First-principles data

| crystal | space group | theory | result |
|---|---|---|---|
| Cd$_7$Se$_6$Te | C2/m | PET-OMat-S (machine-learned potential) | cell volume V 686.8 Å³; number of atoms in the cell 28 |
| PdTlPb | Fmmm | r2SCAN meta-GGA | unit cell volume (Z = 8) 555.4 Å³ |
| InGa$_2$As$_3$ | Imm2 | DFT-LDA | unit cell volume 286.2 Å³; number of formula units Z 2 |
| KScRu$_2$O$_6$ | P4/mmm | vdW-DF-cx | unit cell volume (10 atoms) 114.9 Å³ |
| La$_5$AgS$_8$ | I-4 | r2SCAN meta-GGA | cell volume 664.4 Å³; number of formula units Z 2 |
| SrCaNBr | P2/m | rev-vdW-DF2 | conventional cell volume 182.5 Å³; number of formula units Z 2; volume per atom 22.82 Å³ |
| Ti$_2$GeC MAX phase | P6$_3$/mmc | rVV10 | unit-cell volume 109.2 Å³; number of atoms in the cell 8; volume per atom 13.65 Å³ |
| Lu2Si2O7 | C2/m | vdW-DF | unit-cell volume 290.5 Å³; number of formula units Z 2 |
| reidite (ZrSiO$_4$) | - | r2SCAN meta-GGA | cell volume V 236.6 Å³; number of formula units Z 4 |
| Ga2SbBi | R3m | r2SCAN meta-GGA | cell volume V (hexagonal axes, Z = 3) 364.7 Å³ |
| TiTaGe$_2$ | Pmmm | DFT-LDA | unit cell volume (4 atoms) 61.68 Å³ |
| TiWC$_2$ | P6$_3$/mmc | DFT (PBEsol) | cell volume 79.60 Å³; number of formula units Z 2 |
| CsPt2AuSe4 | Cmmm | r2SCAN+rVV10 | unit-cell volume (Z = 2) 494.6 Å³; volume per atom 30.91 Å³ |
| InAl$_3$N$_4$ | Pmn2$_1$ | r2SCAN meta-GGA | conventional cell volume 184.3 Å³; number of atoms in the cell 16 |
| Ta$_3$WC$_4$ | Pm-3m | TM | unit cell volume 86.71 Å³; number of formula units Z 1; volume per atom 10.84 Å³ |
| CoI6 | P-421c | r2SCAN+U | volume of the conventional unit cell 708.3 Å³; number of atoms in the cell 14 |